Simulation summary

DFT (r2SCAN) predicts that CaRh6Bi4 (P-6m2) has a formation energy of -0.22 eV per atom. DFT (r2SCAN) predicts that TaW (Pm-3m) has a ħΩ_p of 8.1 eV, an rms Fermi velocity of 0.72 ×10⁶ m/s, a total density of states at EF (spin up + spin down) of 0.81 per eV per atom, an electron–phonon mass-enhancement parameter λ of 0.46, a transport electron-phonon coupling constant of 0.40 and an energy below which phonons contribute 50% of the transport coupling constant λtr of 18 meV. r2SCAN+rVV10 with HSE06 band edges gives Cd vacancy in CdZnTe2 (P3m1) (in the growth that favours it most) a formation energy with the Fermi level at midgap of 0.63 eV. Experimentally, InSb (zincblende, F-43m) has a band gap of 0.17 eV (300 K). hybrid DFT (HSE06) predicts that InSb-IV (Cmcm) has a theoretical Eg (with SOC) of 0.00 eV. r2SCAN with HSE06 band edges gives a N substitutional on O in BaSi4O9 (P-6c2) (Wyckoff position 6k (0.4, 0.26, 0.25)) a zero-phonon line energy E_ZPL for capture of an electron by the defect with charge 0 of 4.08 eV. DFT (r2SCAN) predicts that CaMg2WN4 (Pmn21) has an elastic stiffness C44 of 50.7 GPa, an elastic stiffness C55 of 71.7 GPa and an elastic stiffness C66 of 64.3 GPa. r2SCAN+U predicts that CuMgO2 (I4_1/amd) has a total magnetic moment per atom of 0.00 μB/atom. DFT (r2SCAN) gives Y3CoSn2 (Pnma) a 4d-projected local density of states at the Fermi level per eV per yttrium atom of 0.61, a 3d-projected local density of states at the Fermi level per eV per cobalt atom of 0.67, a 5s-projected local density of states at the Fermi level per eV per tin atom of 0.007 and a 5p-projected local density of states at the Fermi level per eV per tin atom of 0.18. hybrid DFT (HSE06) predicts that nickel titanate (P1) has a theoretical band-gap energy of 2.96 eV. r2SCAN + SOC predicts that antimony telluroiodide (C2/m) (remark: The undoped crystal's own electrons and holes change the coefficient by 10 μV/K or more up to 10¹⁹ per cm³ at 900 K, and the second set's often at heavier doping and lower temperature too. Those values hang on the gap, and on giving electrons and holes the same relaxation time. r2SCAN usually makes a gap too narrow. HSE06 gives these bands a gap of 1.04 eV) has an intrinsic Seebeck coefficient at 600 K with DOS scattering of -676 μV K⁻¹ and an intrinsic Seebeck coefficient at 900 K with DOS scattering of -456 μV K⁻¹. r2SCAN + SOC gives electrons in Dy3AlC (Pm-3m) (remark: The undoped crystal's own electrons and holes change the coefficient by 10 μV/K or more up to 10²⁰ per cm³ at 300 K, up to 10²⁰ at 600 K and up to 10²¹ at 900 K, and the second set's often at heavier doping and lower temperature too. Those values hang on the overlap, and on giving electrons and holes the same relaxation time. r2SCAN can close a real gap. In the DFT code and without spin-orbit coupling, HSE06 gives these bands no gap) an absolute Seebeck coefficient S(T = 300 K) at doping level N = 1e+18 cm⁻³ of -30 μV K⁻¹, an absolute Seebeck coefficient S(T = 300 K) at doping level N = 1e+19 cm⁻³ of -33 μV K⁻¹, an absolute Seebeck coefficient S(T = 300 K) at doping level N = 1e+20 cm⁻³ of -59 μV K⁻¹ and an absolute Seebeck coefficient S(T = 300 K) at doping level N = 1e+21 cm⁻³ of -41 μV K⁻¹. r2SCAN+SOC predicts that Sc3Bi2Se (Immm) has a volume of 24.8 Å3/atom.